{"formula": "In6 O12 Te1", "sg": "R-3, no. 148", "case": "Va_O defect, 18f (0.02, 0.22, 0.4), growth conditions giving the lowest defect formation energy", "xc": "r2SCAN with HSE06 band edges", "remark": "further charges may be stable", "defect formation energy at mid-gap [eV]": -0.33}
{"formula": "ordered AgAlTe1.5Se0.5", "sg": "C2, no. 5", "case": "Sr_Ag defect, under the most favorable growth conditions for the defect", "xc": "r2SCAN+rVV10 with HSE06 band edges", "defect formation energy at mid-gap [eV]": 2.04}
{"formula": "clinoenstatite-type MgGeO3", "case": "Va_Ge defect, under the most favorable growth conditions for the defect", "xc": "r2SCAN with HSE06 band edges", "remark": "further charges may be stable", "defect formation energy at mid-gap [eV]": 5.54}
{"formula": "Mg1 S3 Zn2", "sg": "Imm2, no. 44", "case": "Va_S defect, 4d position, fractional coordinates 0, 0.17, 0.26, optimal growth conditions for forming this defect", "xc": "r2SCAN with HSE06 band edges", "defect formation energy at mid-gap [eV]": 2.17}
{"formula": "chalcopyrite ZnGeAs2", "case": "Sb_Ge defect, under the most favorable growth conditions for the defect", "xc": "r2SCAN with HSE06 band edges", "remark": "further charges may be stable", "defect formation energy at mid-gap [eV]": 0.74}
{"formula": "ZnIn2Te3Se", "sg": "P1", "case": "F on Se's site, in the growth that favours it most", "xc": "r2SCAN+rVV10 with HSE06 band edges", "defect formation energy at mid-gap [eV]": 1.41}
{"formula": "P14 Sr3", "sg": "P21/c, no. 14", "case": "S_P defect, Wyckoff position 4e (0.43, 0.55, 0.82), at the chemical potential limit most favorable to the defect", "xc": "r2SCAN with HSE06 band edges", "remark": "further charges may be stable", "defect formation energy at mid-gap [eV]": 1.88}
{"formula": "KSnO(PO4)", "sg": "Pna21", "case": "O vacancy, site 4a at 0.24 0.54 0.68, in the growth that favours it most", "xc": "r2SCAN with HSE06 band edges", "defect formation energy at mid-gap [eV]": 0.93}
{"formula": "chalcopyrite AgAlS2", "sg": "I-42d, no. 122", "case": "Va_Al defect, under the most favorable growth conditions for the defect", "xc": "r2SCAN with HSE06 band edges", "defect formation energy at mid-gap [eV]": 2.35}
{"formula": "perovskite BaSnO3", "case": "Al_Sn defect, under the most favorable growth conditions for the defect", "xc": "r2SCAN with HSE06 band edges", "defect formation energy at mid-gap [eV]": 1.55}
{"formula": "wurtzite-stannite Cu2CdSiSe4", "case": "Cu_Cd defect, under the most favorable growth conditions for the defect", "xc": "r2SCAN with HSE06 band edges", "defect formation energy at mid-gap [eV]": 0.10}
{"formula": "kyanite-type Al2GeO5", "case": "N_O defect, most favourable growth environment for this defect, position 2i, (x, y, z) = (0.25, 0.51, 0.73)", "xc": "r2SCAN with HSE06 band edges", "remark": "further charges may be stable", "defect formation energy at mid-gap [eV]": 2.96}